Computed values

4H-SnSe2 (P6_3mc) by r2SCAN+rVV10 => net moment 0.00 μB/formula unit
FeCo2Al8 intermetallic (Immm) by r2SCAN => magnetic moment 0.00 μB/formula unit
K3U4O12 (R-3m) by r2SCAN+U => magnetic moment per formula unit 0.00 μB
Rb6V11O28 (rubidium vanadium oxide) (Pm) by r2SCAN+U (remark: the magnetic order is undecided) => net magnetic moment 5.00 μB per formula unit
Li5AlTc8N16 (lithium aluminum technetium nitride) (C2/m) by r2SCANh => magnetic moment 0.00 μB/formula unit
Ni2AsPo2 (P63/mmc) by r2SCAN+rVV10 => magnetic moment 0.00 μB per formula unit
CrCl2 (Pnnm) by r2SCAN => total magnetization per formula unit 0.00 Bohr magnetons
ZnO (zinc oxide) (F-43m) by r2SCAN => total spin moment per formula unit 0.00 μB